Simulation summary

Formula; Symmetry; Theory; Remark; Result
SrScPO; Pmc2_1, No. 26; DFT-r2SCAN; has imaginary modes; "most imaginary phonon frequency -29 cm-1; highest phonon frequency 626 cm-1; highest longitudinal phonon frequency at gamma 625 cm-1"
Sr3CoO5; I4/mcm; r2SCAN+U; has imaginary modes; "most imaginary phonon frequency -108 cm-1; highest phonon frequency 756 cm-1; highest longitudinal phonon frequency at gamma 734 cm-1"
MgV4O8; C2, No. 5; r2SCAN+U; has imaginary modes; "most imaginary phonon frequency -137 cm-1; highest phonon frequency 721 cm-1; highest longitudinal phonon frequency at gamma 721 cm-1"
barite-type CaSO4; Pnma, No. 62; DFT-r2SCAN; has imaginary modes; "most imaginary phonon frequency -98 cm-1; highest phonon frequency 1274 cm-1; highest longitudinal phonon frequency at gamma 1274 cm-1"
elpasolite Na2LiAlH6; -; DFT-r2SCAN; has imaginary modes; "most imaginary phonon frequency -291 cm-1; highest phonon frequency 1702 cm-1"
In2O3; Pnma, No. 62; DFT-r2SCAN; has imaginary modes; "most imaginary phonon frequency -133 cm-1; highest phonon frequency 649 cm-1; highest longitudinal phonon frequency at gamma 649 cm-1"
Ba3Y2WO9; P-3m1, No. 164; DFT-r2SCAN; has imaginary modes; "most imaginary phonon frequency -115 cm-1; highest phonon frequency 838 cm-1"
BaZnO2; Pna2_1, No. 33; DFT-r2SCAN; has imaginary modes; "most imaginary phonon frequency -15 cm-1; highest phonon frequency 596 cm-1; highest longitudinal phonon frequency at gamma 596 cm-1"
Ca4Ti3O10; I4/mmm, No. 139; DFT-r2SCAN; has imaginary modes; "most imaginary phonon frequency -205 cm-1; highest phonon frequency 893 cm-1; highest longitudinal phonon frequency at gamma 830 cm-1"
BaYCuTeS2; Cmcm, No. 63; r2SCAN+rVV10; has imaginary modes; "most imaginary phonon frequency -27 cm-1; highest phonon frequency 291 cm-1; highest longitudinal phonon frequency at gamma 291 cm-1"
Nd3Ni6Ga2; Im-3m, No. 229; DFT-r2SCAN; has imaginary modes; "most imaginary phonon frequency -24 cm-1; highest phonon frequency 240 cm-1"
C8H16CuF6N4O4V; P2/c; r2SCAN+rVV10; has imaginary modes; "most imaginary phonon frequency -36 cm-1; highest phonon frequency 3730 cm-1; highest longitudinal phonon frequency at gamma 3730 cm-1"
LiSbF4; P2_13, No. 198; DFT-r2SCAN; has imaginary modes; "most imaginary phonon frequency -17 cm-1; highest phonon frequency 646 cm-1; highest longitudinal phonon frequency at gamma 646 cm-1"